Calculated properties

Compound  Symmetry  Method  Result
LiMnO2  P21/c  PBEsol  cell volume V (Z = 4) 138.4 Å³
Ca2PtO4  Pbam  vdW-DF-cx  cell volume V (Z = 2) 175.1 Å³